Q: What does r2SCAN give for a Zr2Si contact to Ge(110)?
A: The interfacial energy γ is 0.32 J m⁻².

Task: estimate the r2SCAN result for La5Si3 on CdS(10-10).
Answer: interfacial energy γ -2.01 J m⁻²

Task: estimate the r2SCAN result for NiAl on 4H-SiC(0001).
Answer: interfacial energy γ 2.13 J m⁻²

Task: estimate the r2SCAN result for a RhPb2 contact to CdSe(10-10).
Answer: interfacial energy γ 0.29 J m⁻²

Task: estimate the r2SCAN result for a Zr2Ni contact to O-terminated diamond(001).
Answer: interfacial energy γ -5.61 J m⁻²

Q: What does r2SCAN give for NbRh3 on Ge(001)?
A: The interfacial energy γ is 0.45 J m⁻².

Q: What does r2SCAN give for a Mg contact to CdSe(000-1)?
A: The interfacial energy γ is -1.14 J m⁻².

Q: What does r2SCAN give for CoSi2 on Ge(110)?
A: The interfacial energy γ is 1.35 J m⁻².